PET-MAD-S 1.6 (machine-learned potential) gives SnSi3 in C2/m, #12 a unit-cell volume of 373.2 Å³, a number of formula units Z of 4 and a volume per atom of 23.32 Å³.

HSE06 predicts that thorium(IV) oxide in P4/nmm, #129 has a unit cell volume of 82.74 Å³, a number of formula units Z of 2 and a volume per atom of 13.79 Å³.